We ran r2SCAN on ZnMgSr [P-62m] and found that its closest Mg–Zn contact distance is 2.90 Å and its closest Sr–Zn contact distance is 3.28 Å.

When FeRh9Ga2 [P4/mmm] is calculated with r2SCAN, the closest Fe–Rh contact distance is 2.66 Å, the dNN(Rh–Rh) is 2.66 Å and the closest Rh–Ga contact distance is 2.68 Å.

We ran r2SCAN on Co6ScGe6 [Imm2] and found that its closest Co–Ge contact distance is 2.39 Å, its dNN(Ge–Ge) is 2.44 Å and its closest Sc–Ge contact distance is 2.63 Å.

We ran r2SCAN on Pu2CuTlS4 [Cmcm] and found that its closest Cu–S contact distance is 2.31 Å, its closest Pu–S contact distance is 2.76 Å and its closest Tl–S contact distance is 3.21 Å.

We ran r2SCAN on ReMoTi [Cmcm] and found that its closest Mo–Re contact distance is 2.65 Å and its closest Ti–Re contact distance is 2.69 Å.

We ran r2SCAN on AlScLa2O6 [P21/c] and found that its closest Al–O contact distance is 1.91 Å, its closest Sc–O contact distance is 2.08 Å and its closest La–O contact distance is 2.41 Å.

We ran r2SCAN on Au5AgSc6 [Cmmm] and found that its closest Sc–Au contact distance is 2.82 Å and its closest Sc–Ag contact distance is 2.96 Å.

We ran r2SCAN on ThH2S3O12 [P-1] and found that its closest H–O contact distance is 0.98 Å, its closest S–O contact distance is 1.45 Å and its closest Th–O contact distance is 2.35 Å.